DFT results

orthorhombic V4MgO10 (space group No. 25) / HSE06 hybrid DFT / calculated energy band gap 1.6 eV
Ba3Sc2F12 (space group P4/mbm), electrons / HSE06 + spin-orbit coupling (remark: The electrons are so heavy that they may hop rather than move in bands, which the calculation assumes) / Seebeck coefficient α for a doping density of 1e+18/cm³ at 900 K -824 μV/K / Seebeck coefficient α for a doping density of 1e+19/cm³ at 900 K -626 μV/K / Seebeck coefficient α for a doping density of 1e+20/cm³ at 900 K -428 μV/K / Seebeck coefficient α for a doping density of 1e+21/cm³ at 900 K -232 μV/K